First-principles data

BaCaGa4O8 (space group #44), Ga antisite on the Ca site, Δμ at the growth limit of lowest defect ΔH_f by r2SCAN with HSE06 band edges => defect formation energy E^f for a mid-gap Fermi level 1.04 eV
Be2SnSiAs4 (space group #82), H at an interstitial site, Δμ at the growth limit of lowest defect ΔH_f by r2SCAN with HSE06 band edges => defect formation energy E^f for a mid-gap Fermi level 1.95 eV
AgCuHgGeS4 (space group #82), Mg dopant on a Cu site, Δμ at the growth limit of lowest defect ΔH_f by r2SCAN with HSE06 band edges => defect formation energy E^f for a mid-gap Fermi level 0.21 eV
antifluorite diberyllium carbide, Cu at an interstitial site, Δμ at the growth limit of lowest defect ΔH_f by r2SCAN with HSE06 band edges => defect formation energy E^f for a mid-gap Fermi level 6.47 eV
rock-salt lead monoselenide, As dopant on a Se site, Δμ at the growth limit of lowest defect ΔH_f by r2SCAN+rVV10 with HSE06 band edges => defect formation energy E^f for a mid-gap Fermi level 0.17 eV
yttrium(III) fluoride (space group #176), H at an interstitial site, Δμ at the growth limit of lowest defect ΔH_f by r2SCAN with HSE06 band edges => defect formation energy E^f for a mid-gap Fermi level 1.82 eV
Ga2S3 (space group Imm2), Zn on Ga's site, in the growth that favours it most by r2SCAN with HSE06 band edges (remark: further charges may be stable) => defect formation energy E^f for a mid-gap Fermi level 0.17 eV
TlVO(SO4)2 (space group #19), native Tl interstitial, Δμ at the growth limit of lowest defect ΔH_f by r2SCAN with HSE06 band edges (remark: further charges may be stable) => defect formation energy E^f for a mid-gap Fermi level -0.03 eV